When cubic RuMn2Ge in F-43m is calculated with r2SCAN meta-GGA, the magnetic moment is 0.00 μB/atom.
We ran r2SCAN meta-GGA on orthorhombic BaKSiP2 in Fmmm and found that its magnetic moment is 0.00 μB/atom.
We ran r2SCAN meta-GGA on monoclinic TiMgAc2O6 in C2/m and found that its magnetic moment is 0.00 μB/atom.
When cinnabar (mercury(II) sulfide) in P3121 is calculated with HSEsol, the magnetic moment is 0.00 μB/atom.
When orthorhombic plumbous oxide in Pmn21 is calculated with r²SCAN+rVV10, the magnetic moment is 0.00 μB/atom.
When monoclinic WVCsO6 in C2 is calculated with r2SCAN meta-GGA, the magnetic moment is 0.00 μB/atom.
When hexagonal Fe6NbGe4Si2 in P6/mmm is calculated with DFT (PBE), the magnetic moment is 0.00 μB/atom.
We ran r²SCAN+rVV10 on monoclinic Zn2Li6O5 in C2/m and found that its magnetic moment is 0.00 μB/atom.
When orthorhombic CsP4N7 in Pnma is calculated with r²SCAN+rVV10, the magnetic moment is 0.00 μB/atom.
We ran r2SCAN meta-GGA on monoclinic WK3N3 in C2/m and found that its magnetic moment is 0.00 μB/atom.
We ran r2SCAN meta-GGA on monoclinic ordered NaTa0.5Nb0.5O3 in P21/c and found that its magnetic moment is 0.00 μB/atom.
When cubic Hf3ScC4 in Pm-3m is calculated with r2SCAN meta-GGA, the magnetic moment is 0.00 μB/atom.
When tetragonal Fe2BiTlO5 in P4/mmm is calculated with r²SCAN+U, the magnetic moment is 0.00 μB/atom.
We ran DFT (PBE) on orthorhombic AlPd2Y6 in Immm and found that its magnetic moment is 0.00 μB/atom.
When orthorhombic SnMn3Rb2As4 in C222 is calculated with r²SCAN+rVV10 (remark: the magnetic order is undecided), the magnetic moment is 0.50 μB/atom.
We ran r2SCAN meta-GGA on cubic Ta3N4 in I-43d and found that its magnetic moment is 0.00 μB/atom.
We ran r²SCAN+U on orthorhombic trilithium hexafluorovanadate in Pna21 (remark: the magnetic order is undecided) and found that its magnetic moment is 0.20 μB/atom.
When rhombohedral CaGeB2O6 in R-3 is calculated with r2SCAN meta-GGA, the magnetic moment is 0.00 μB/atom.
When LiAlGe2P4 in I-4 is calculated with r²SCAN+rVV10, the magnetic moment is 0.00 μB/atom.
When rhombohedral ordered Rb0.4Na0.6NbO3 in R3c is calculated with r²SCAN+rVV10, the magnetic moment is 0.00 μB/atom.
When tetragonal ordered NaIn0.5Al0.5S2 in I-4 is calculated with r²SCAN+rVV10, the magnetic moment is 0.00 μB/atom.
When ThBeSi in P63/mmc is calculated with r²SCAN+rVV10, the magnetic moment is 0.00 μB/atom.
When tetragonal Bi4IrK in I4/mcm is calculated with r2SCAN meta-GGA, the magnetic moment is 0.00 μB/atom.
When trigonal PbTlBO3 in P3 is calculated with r2SCAN meta-GGA, the magnetic moment is 0.00 μB/atom.
We ran r2SCAN meta-GGA on monoclinic GdSr2SbO6 in P21/c (remark: the magnetic order is undecided) and found that its magnetic moment is 0.00 μB/atom.
When rhombohedral IrFe3F12 in R-3c is calculated with r²SCAN+U, the magnetic moment is 0.00 μB/atom.
When trigonal FeYI in P-3m1 is calculated with r2SCAN meta-GGA (remark: the magnetic order is undecided), the magnetic moment is 0.39 μB/atom.
We ran DFT (PBE) on hexagonal Sn2Fe3Sb in P6/mmm and found that its magnetic moment is 0.00 μB/atom.
We ran r2SCAN meta-GGA on Tl5Te2I in I4/mcm and found that its magnetic moment is 0.00 μB/atom.
We ran HSE06+D3 on CdZnCl4 in P2/c and found that its magnetic moment is 0.00 μB/atom.
When tetragonal Nb4Ba2O7 in I4/mmm is calculated with r²SCAN+rVV10, the magnetic moment is 0.00 μB/atom.
When monoclinic FeNi2O4 in C2/m is calculated with r²SCAN+U, the magnetic moment is 0.57 μB/atom.